Simulation summary

Task: estimate the PBE+U result for Co4 K1 O7 Sb1 in Cmc21.
Answer: unit cell volume (52 atoms) 670.8 Å³ and volume per atom 12.90 Å³

Q: What does DFT-r2SCAN give for As2 Ni1 Rb2 in Cmcm?
A: The cell volume (20 atoms) is 603.4 Å³ and the volume per atom is 30.17 Å³.

Q: What does DFT-r2SCAN give for Tl2In in Cmmm?
A: The unit cell volume (12 atoms) is 346.6 Å³ and the volume per atom is 28.88 Å³.

Task: estimate the DFT-r2SCAN result for Ba3Zn4Ge4 in Immm.
Answer: unit cell volume (22 atoms) 543.6 Å³

Q: What does r²SCAN+rVV10 give for C17H11NO in P-1?
A: The cell volume V (Z = 2) is 573.6 Å³ and the volume per atom is 9.560 Å³.

Task: estimate the DFT-r2SCAN result for As2 Ga4 N1 Sb1 in I-42m.
Answer: cell volume 326.6 Å³ and number of atoms in the cell 16

Task: estimate the r²SCAN+SOC result for Ag1 Br6 Fr2 Lu1 in Fm-3m.
Answer: unit cell volume 1410 Å³, number of formula units Z 4 and volume per atom 35.26 Å³

Q: What does r²SCAN+rVV10 give for Mg2HgZnTe4 in I-42m?
A: The unit cell volume is 519.4 Å³ and the number of atoms in the cell is 16.

Q: What does DFT-r2SCAN give for Au2 Cu2 Pd1 in Cmc21?
A: The volume of the conventional unit cell is 297.0 Å³ and the number of atoms in the cell is 20.

Task: estimate the r²SCAN+rVV10 result for Cd1 In2 Se4 in I-42m.
Answer: conventional cell volume (Z = 2) 397.2 Å³ and volume per atom 28.37 Å³

Task: estimate the DFT-r2SCAN result for Y4Hf3Ti3O18 in Cm.
Answer: conventional cell volume (56 atoms) 725.0 Å³

Task: estimate the optB88-vdW result for Hg1 Se2 Zn1 in P3m1.
Answer: unit cell volume 105.9 Å³ and number of atoms in the cell 4

Q: What does r²SCAN+SOC give for Al6 Cd1 W3 Zn2 in Fmmm?
A: The unit cell volume (48 atoms) is 727.0 Å³.

Q: What does PET-OMAD-S (machine-learned potential) give for Ge5 S1 Se3 Te1 in R3m?
A: The volume of the unit cell (hexagonal axes) is 668.0 Å³ and the number of formula units Z is 3.

Q: What does DFT-PBE give for SnSi2 in Fm-3m?
A: The unit cell volume is 281.8 Å³ and the number of formula units Z is 4.

Q: What does DFT (LDA) give for Pt1 S2 in P-3m1?
A: The cell volume (Z = 1) is 49.42 Å³.

Q: What does DFT-r2SCAN give for B2 AlNi in Pm-3m?
A: The unit cell volume (2 atoms) is 23.47 Å³ and the volume per atom is 11.74 Å³.

Task: estimate the MACE-MPA-0 (machine-learned potential) result for Cd1 Pb3 S6 Sn2 in Amm2.
Answer: unit cell volume (24 atoms) 619.1 Å³

Task: estimate the PET-OMat-S (machine-learned potential) result for Al2 Ru1 in Pnma.
Answer: unit cell volume 169.5 Å³ and number of atoms in the cell 12

Task: estimate the DFT-r2SCAN result for GaAlPBi in P-4m2.
Answer: unit cell volume 204.9 Å³, number of formula units Z 2 and volume per atom 25.62 Å³

Q: What does SevenNet-l3i5 (machine-learned potential) give for Ag1 Cd2 Ga1 S4 in Pmn21?
A: The unit-cell volume (16 atoms) is 387.4 Å³.

Q: What does GFN1-xTB (tight binding) give for Al1 B3 N4 in Imm2 (remark: doubtful: it relaxed to a cell whose proportions differ from the given one's by over 8%)?
A: The volume of the unit cell (16 atoms) is 184.8 Å³.

Task: estimate the rVV10 result for double perovskite Ba2NiWO6.
Answer: volume of the unit cell (Z = 4) 542.0 Å³

Task: estimate the DFT-HSE06 result for Cu1 Li1 O2 in I41/amd.
Answer: volume of the conventional unit cell 133.1 Å³ and number of atoms in the cell 16